| formula | space group | theory | unit cell volume (Z = 1) [Å³] | volume per atom [Å³] |
|---|---|---|---|---|
| LaAlSc2O6 | P4/mmm | PBEsol | 128.7 | 12.87 |